Computed values

- R-3m Sr3P2O8(0001) on P-3m1 SnS2(0001): r2SCAN+rVV10 with HSE06 band edges valence band offset (Sr3P2O8 relative to SnS2) 0.976 eV, conduction band offset (Sr3P2O8 relative to SnS2) 6.23 eV
- orthorhombic GaMnO5Sr2 [Ima2], calculated at 600 K: r2SCAN+U cubic anharmonicity of the forces at classical thermal amplitudes as a percentage of the harmonic term 24, Γ_4ph as a percentage of Γ_total for heat-carrying phonons 17, tunnelling contribution as a percentage of thermal conductivity 30
- monoclinic As3Rh4Sn [Pm]: DFT (r2SCAN) density of states at the Fermi level 0.42 per eV per atom
- rhombohedral AlMg2Pd4Y [R-3m], (11-20) slab, 11.3 Å thick film: hybrid DFT (HSE06) work function Φ 3.88 eV
- I41md NbP(101) on I4/mcm TlSe(110): r2SCAN+rVV10 minimum interfacial distance 2.23 angstrom, interface dipole 0.21 eV
- Fm-3m Ag(111) on P42/nmc ZrO2(100), fit 4: r2SCAN+rVV10 (remark: this method failed a lab check: work of separation) work of separation (WoS) 0.942 J/m2
- orthorhombic BaBr3Rb [Pnma]: r2SCAN+rVV10 shifted to the HSE06 gap threshold energy for direct absorption of 1 per micrometer 5.64 eV, computed absorption onset relative to the band gap 0.17 eV, threshold energy for direct absorption of 10 per micrometer 6.04 eV, α_dir(589 nm) 0.00 per μm, ideal solar conversion efficiency of a 0.5 micron thick PV cell without phonon-assisted absorption 0.0 %
- cubic F3HgIn [Pm-3m]: vdW-DF-cx lowest ω_opt(Γ) (< 0 if imaginary) -105.9 1/cm
- AlCaMgPt2, thin film exposing the (100) face, approx. thickness 10 Å, Ga instead of the outermost Al: DFT (PBEsol) work function Φ 3.76 eV
- orthorhombic AuLaPdY [Amm2]: DFT (r2SCAN) Im ε_inter at ħω = 3 eV 7.9, Im ε_inter at ħω = 5 eV 6.1
- hexagonal P4Rb6V [P6_3mc]: hybrid DFT (HSE06) magnitude of the largest V magnetic moment within atomic spheres 0.37 μB, magnitude of the largest P magnetic moment within atomic spheres 0.17 μB
- rhombohedral CuInSTe [R3m], holes: r2SCAN with spin–orbit coupling (remark: The undoped crystal's own electrons and holes change the coefficient by 10 μV/K or more up to 10²¹ per cm³ at 300 K, up to 10²¹ at 600 K and up to 10²¹ at 900 K, and the second set's often at heavier doping and lower temperature too. Those values, of which some even have their sign reversed, hang on the overlap, and on giving electrons and holes the same relaxation time. r2SCAN can close a real gap. HSE06 gives these bands no gap) thermopower S with 1e+18 carriers/cm³ at room temperature -13 μV/K, thermopower S with 1e+19 carriers/cm³ at room temperature -13 μV/K, thermopower S with 1e+20 carriers/cm³ at room temperature -12 μV/K, thermopower S with 1e+21 carriers/cm³ at room temperature 13 μV/K